Calculations on PdBaGe$_{2}$ (R$\bar{3}$m) with PET-OMat-S (machine-learned potential) yield a mean atomic volume of 25 Å^3/atom. Calculations on La$_{2}$B$_{2}$C$_{3}$ (C2/m) with DFT-r2SCAN yield a principal EFG component V$_{zz}$ at the La site of 7.29 ×10²¹ V/m², an EFG asymmetry parameter η at the La site of 0.23, an absolute value of the nuclear quadrupole coupling constant of lanthanum of 36.3 MHz, a maximum lanthanum nuclear quadrupole resonance (NQR) frequency of 7.74 MHz, a principal EFG component V$_{zz}$ at the B site of -3.12 ×10²¹ V/m² and an EFG asymmetry parameter η at the B site of 0.07. With r²SCAN+rVV10 with HSE06 band edges, we obtain for a K atom occupying a Ba lattice site (K$_{Ba}$) in Tb$_{2}$BaS$_{4}$ (Pnma) (growth conditions giving the lowest defect formation energy) (remark: further charges may be stable) a defect formation enthalpy with the Fermi energy at midgap of 0.08 eV. With the study of adsorption in HSE06+D4 (starting from r²SCAN+rVV10's structures), we obtain for the (150) surface plane of Ge$_{2}$Te$_{2}$Se (Cmc2$_{1}$) an oxygen adsorption energy E$_{ads}$ at the HSE06-D4 level of 1.15 eV, a sulfur adsorption energy E$_{ads}$ at the HSE06-D4 level of 0.05 eV and a HSE06-D4 adsorption energy of O relative to that of S of 1.092 eV. With RPBE, we obtain for the (001) surface plane of SnPbCu$_{6}$ (Pmm2) (remark: relaxed again to a volume 9% larger than its try's) an energy of oxygen adsorption with the revised Perdew–Burke–Ernzerhof (RPBE) functional of 1.08 eV, an adsorption energy of CO calculated with the RPBE functional of -0.38 eV and a RPBE adsorption energy of O relative to that of CO of 1.47 eV. With DFT-PBEsol, we obtain for AlBP$_{2}$ (P$\bar{4}$m2) ((001) plane strained biaxially by -1%) a mean atomic volume of 15 Å^3/atom. With r²SCAN+U+rVV10, we obtain for CsNiCoCl6 (P312) a hole effective mass in the ab plane of 4.8 mₑ and an effective mass of holes in the c direction of 14 mₑ. Calculations on Sc3NiRu2Ga3 (P-62m) with DFT-r2SCAN yield a principal EFG component V$_{zz}$ at the Sc site of 1.97 ×10²¹ V/m², an EFG asymmetry parameter η at the Sc site of 0.42, an absolute value of the nuclear quadrupole coupling constant of scandium of 10.5 MHz, a maximum scandium nuclear quadrupole resonance (NQR) frequency of 2.21 MHz, a principal EFG component V$_{zz}$ at the Ni site of 4.50 ×10²¹ V/m² and an EFG asymmetry parameter η at the Ni site of 0.00. With DFT-r2SCAN, we obtain for the (10-17) surface of Sc4ZrP5 (P63/mmc) a γ$_{surf}$ of 1.4 J/m². Calculations on Bi$_{3}$O$_{2}$S$_{3}$ (I4/mmm) with r²SCAN+rVV10 yield a pressure coefficient of the highest-frequency mode of 6.3 cm-1/GPa, a −∂ln ν/∂ln V for the topmost phonon mode of 0.85, a γ$_{min}$ for phonon modes with ω ≥ 50 cm-1 of 0.5 and a modulus of volume elasticity of 72 GPa. Calculations on GaAg$_{3}$Mg (P2$_{1}$/c) with DFT-r2SCAN yield a mean Mg Bader volume of 6.3 Å^3, a mean Ag Bader volume of 20.7 Å^3 and a mean Ga Bader volume of 18.0 Å^3. Calculations on AlGa$_{2}$Mn$_{3}$ (Cmmm) with DFT-r2SCAN yield a max. atomic moment of 3.37 Bohr magnetons, a magnetization of 0.00 T, a magnitude of the spin polarization at the Fermi level of 0.00 % and a lowest energy among non-FM spin configurations, referenced to FM of -60 meV per magnetic atom.